Simulation summary

According to PET-OMAD-S+D3(BJ) (machine-learned potential), BeBr2 in Ibam has an E_f of -1.22 eV atom⁻¹. As measured, it has a formation enthalpy of -88.4 kcal/mol (298 K).